First-principles data

compound; space group; case; method; remark; result
Na2MnSnO4; P2/m; Al substituting for Mn, 1 in 4; PBEsol+DMFT; -; "long-time d-shell moment in the paramagnet (maximum over sites) 4.854 Bohr magnetons; largest instantaneous d-shell moment m_inst 4.869 Bohr magnetons"
TiTaWIr; F-43m; 193Ir Mössbauer spectrum; r2SCAN; -; "Ir Mössbauer shift δ (w.r.t. Ir metal) 1.29 mm/s; iridium quadrupole splitting Δ 0.00 mm/s"
half-Heusler TiCoAs; -; -; r2SCAN; -; "number of 3d electrons per titanium atom in filled states 2.9; centre of gravity of the occupied Ti 3d states with respect to the top of the valence band -1.63 eV; number of 3d electrons per cobalt atom in filled states 8.0; centre of gravity of the occupied Co 3d states with respect to the top of the valence band -1.45 eV; number of 4s electrons per arsenic atom in filled states 1.6; centre of gravity of the occupied As 4s states with respect to the top of the valence band -11.51 eV"
Sm₅Ir₂Tl; I4/mcm; no spin; r2SCAN; -; "shear modulus 12.5 GPa; E-modulus 35 GPa"
Fr₂LiSbBr₆; Fm3̄m; -; r2SCAN+rVV10; -; "theoretical minimum direct band gap 3.03 eV; theoretical electronic band gap E_g with SOC included 2.53 eV; theoretical direct gap E_g,dir with spin-orbit coupling included 2.94 eV"
MnBiO₄; I4₁/amd; spins up-down-up-down; HSE06; -; magnetization M 0.0 μB/atom
Ti₂CoIn(100) slab; C2/m; 12.3 Å film; HSE06; -; theoretical band gap E_g 0.0 eV
Hf₂TeS₆; C2/m; vacant Te site; r2SCAN+rVV10 with HSE06 band edges; -; emission FWHM at 300 K for electron capture in charge state -3 0.38 eV
Ba₃(BO₃)As; P6₃/mmc; vacant Ba site, site 4f at 1/3 2/3 0.6; r2SCAN with HSE06 band edges; further charges may be stable; "number of unpaired electrons (q = -1) 1; number of unpaired electrons (q = -2) 0.00"
orthorhombic Ta₃N₅; -; vacant Ta site, site 4c at 0 0.2 0.25, in equilibrium with the phases into which the crystal would decompose; r2SCAN with HSE06 band edges; -; formation energy (E_F = E_g/2) 6.04 eV
Sr₂FeAlO₆; Fm3̄m; -; r2SCAN+U; -; maximum integrated spin magnetization within an atomic sphere 2.70 Bohr magnetons
MgBeZn₂Se₄; P3m1; -; PBEsol+U; -; harmonic average of the effective mass of holes over crystal directions 0.414 mₑ
P4mm BaTiO3(100), distorted by relaxation, on P-6m2 WC(10-10); -; -; r2SCAN+rVV10; "an idealized interface; this method failed its lab check"; "ion-clamped inverse interfacial capacitance C_i⁻¹ -0.4 m²/F; extra SiO₂-equivalent thickness with electronic screening only -0.1 Å"
Ca₂Zn₄InGa₃; P4̄m2; -; r2SCAN; -; "unscreened Drude plasma energy 6.05 eV; smallest eigenvalue of the unscreened plasma frequency tensor 5.54 eV; first (lowest) plasmon energy 12.71 eV; α_s (opaque sample) 37 %; fraction of daylight transmitted by a 10-nm-thick film 21 %; hyperbolic bandwidth 0.00 eV"
Ti3RhPdIn3; P-6; -; r2SCAN; -; formation energy from the elements -0.5 eV/atom
SrRuAl₄; Pmma; -; r2SCAN; -; incompressibility 60 GPa